DFT results

[HISS] Ag1 Au1 Cr2 Pd4 (space group I4/mmm): volume of the unit cell = 253.8 Å³, number of atoms in the cell = 16, volume per atom = 15.86 Å³
[DFT (r2SCAN)] Hg2 N1 O1 Ti4 (space group P-3m1): unit cell volume (8 atoms) = 113.6 Å³
[OFR2] Ti2 V1 (space group Cmcm): conventional cell volume (12 atoms) = 187.5 Å³
[SevenNet-0+D3(BJ) (machine-learned potential)] Li1 P1 Ru1 Zr1 (space group F-43m): unit cell volume = 229.4 Å³, number of formula units Z = 4, volume per atom = 14.34 Å³
[hybrid DFT (HSE06)] Au2 Bi2 Na1 Rb3 (space group Pm): unit cell volume = 297.2 Å³, number of formula units Z = 1
[DFT (r2SCAN)] Al2 Fe1 Ni3 (space group P-3m1): unit cell volume = 69.84 Å³, number of atoms in the cell = 6
[r²SCAN+rVV10] Bi1 Cl1 O4 Y4 (space group C2/m): cell volume V = 377.4 Å³, number of atoms in the cell = 20
[r²SCAN+D4] Br1 F2 Sb1 (space group P21): conventional cell volume (8 atoms) = 168.9 Å³
[DFT (PBEsol)] B2 Fe5 Zr1 (space group Immm): unit cell volume = 172.1 Å³, number of atoms in the cell = 16
[DFT (r2SCAN)] Si4CSn3 (space group Cm): unit-cell volume = 359.8 Å³, number of atoms in the cell = 16
[DFT (r2SCAN)] Cl4 Cs3 Tl1 (space group Pm-3m): unit cell volume (Z = 1) = 324.6 Å³
[DFT (r2SCAN)] Hf4 N3 (space group R3m): volume of the unit cell (hexagonal axes) = 278.0 Å³, number of atoms in the cell = 21
[revTPSS] O4 Si1 Sn1 (space group Pmmm): unit cell volume = 123.8 Å³, number of formula units Z = 2
[DFT (PBE)] Ge-I: unit-cell volume (8 atoms) = 197.2 Å³
[r²SCANh] w-AlN: unit cell volume = 41.36 Å³, number of atoms in the cell = 4
[DFT (r2SCAN)] Ba2ZnS3 (space group C2/m): conventional cell volume = 662.6 Å³, number of formula units Z = 4, volume per atom = 27.61 Å³